Within DFT-r2SCAN, Ba₃Al₄O₉ (P-1) (absolute temperature 600 K) is found to have a frequency at 50% cumulative lattice thermal conductivity of 40 cm^-1 and a frequency at 90% cumulative lattice thermal conductivity of 319 cm^-1.